{"formula": "Na2LiGaI4", "sg": "P2/m, #10", "xc": "r2SCAN+rVV10", "hole effective mass m_h* at 17° from the (001) normal [m₀]": 0.69, "hole effective mass along [010] [m₀]": 1.4, "hole band mass in a direction inclined at 17° to [100] [m₀]": 5.2}
{"formula": "BaAuScTe3", "sg": "Pnma, #62", "xc": "r2SCAN+rVV10", "hole effective mass along [010] [m₀]": 0.19, "c-axis hole effective mass [m₀]": 0.67, "hole effective mass along the a axis [m₀]": 1.1}